Calculated properties

## WSi₂ (P6/mmm)
DFT (LDA) results
conventional cell volume (Z = 1): 40.52 Å³

## YScCdAg (F4̄3m)
DFT (PBEsol) results
unit cell volume: 355.5 Å³
number of formula units Z: 4
volume per atom: 22.22 Å³

## Ga₅GeBiAs₃ (Cm)
DFT (r2SCAN) results
cell volume V: 488.2 Å³
number of formula units Z: 2

## Pt₂AuCu (P4mm)
DFT (LDA) results
volume of the conventional unit cell (4 atoms): 57.34 Å³
volume per atom: 14.33 Å³

## Na₂Nb₃Se₆ (P6̄2m)
DFT (PBE) results
volume of the unit cell (Z = 1): 248.6 Å³
volume per atom: 22.60 Å³

## SrAl₂ZrO₆ (R32)
DFT (r2SCAN) results
cell volume (hexagonal axes, Z = 3): 306.6 Å³

## Pd3Tl2Se2 (R-3m)
r²SCAN+rVV10 results
volume of the unit cell (hexagonal axes, 21 atoms): 434.3 Å³
volume per atom: 20.68 Å³

## Hg5S4Te (I-4m2)
hybrid DFT (HSE06) results
unit cell volume: 554.0 Å³
number of formula units Z: 2
volume per atom: 27.70 Å³

## natisite-type Li₂TiGeO₅
DFT (PBEsol) results
conventional cell volume (Z = 2): 193.0 Å³

## α-Mg₂C₃
MACE-MPA-0+D3(BJ) (machine-learned potential) results
cell volume V (Z = 2): 124.6 Å³
volume per atom: 12.46 Å³

## LiCuRuBr₆ (R3)
DFT (LDA) results
cell volume (hexagonal axes, 27 atoms): 598.3 Å³

## PdCo3GeSi3 (Pm)
DFT (PBE) results
unit cell volume (8 atoms): 103.8 Å³

## In₃GaAl₃As₇ (R3m)
DFT (r2SCAN) results
unit cell volume (hexagonal axes): 1057 Å³
number of formula units Z: 3

## CeAgCd₂ (Pm3̄m)
DFT (PBEsol) results
volume of the conventional unit cell (Z = 4): 357.0 Å³
volume per atom: 22.31 Å³

## In₂Si (C2/m)
SOGGA11 results
volume of the conventional unit cell (Z = 4): 291.9 Å³

## SbPO₄ (P2₁/m)
MACE-MPA-0 (machine-learned potential) results
remark: doubtful
volume of the conventional unit cell (12 atoms): 180.2 Å³